Computed values

Task: estimate the HSE06 hybrid DFT result for NaCl-type AlP.
Answer: unit-cell volume (Z = 4) 127.5 Å³

Q: What does GGA-PBEsol give for Sc5CN4 (I4/m, #87)?
A: The unit-cell volume is 227.7 Å³ and the number of atoms in the cell is 20.

Task: estimate the r²SCANh result for Bi12GeO20 (I23).
Answer: unit-cell volume 1052 Å³, number of formula units Z 2 and volume per atom 15.94 Å³

Q: What does r²SCAN+rVV10 give for γ-MnS (P6_3mc, #186)?
A: The volume of the unit cell is 84.32 Å³ and the number of formula units Z is 2.